r2SCAN predicts that Y16Mg3Ni4Al (R3m) has an E_hull of 0.0 meV atom⁻¹, a cohesive energy (E_coh) of 4.10 eV per atom, a Fermi-level density of states of 1.03 per eV per atom, an unrenormalised electronic heat capacity coefficient of 58.3 mJ/(mol K²) and a calculated density of 4.61 g/cm3.